{"formula": "ZnInGa2As3Te", "sg": "Pc", "case": "(010) surface", "xc": "band alignment (HSE06, as a correction to r²SCAN+rVV10)", "lower of the electron and hole barriers from rutile TiO2 at the HSE06 level [eV]": -3.14, "hole barrier Φh from rutile TiO2 at the HSE06 level [eV]": -3.14, "HSE06 electron injection barrier from rutile TiO2 at the most stable facet [eV]": 0.92}